Crystal, Space group, System, Functional, Remark, Formation energy ΔE_f with the Fermi level at the center of the bandgap [eV]
CoSb2-type RhP₂, -, "sulfur dopant on a phosphorus site, Wyckoff position 4e (0.34, 0.62, 0.13), at the chemical potential limit most favorable to the defect", r²SCAN with HSE06 band edges, further charges may be stable, 0.53
MgZnO2, R-3m, "interstitial Zn, in the growth that favours it most", r²SCAN with HSE06 band edges, further charges may be stable, 3.26